formula & symmetry & case & theory & adsorption energy of H by r2SCAN [eV] \\
\hline
Hf₃Zr₄Pd₄(001) & P4/nmm, #129 & slab: large & DFT (r2SCAN) & -0.27 \\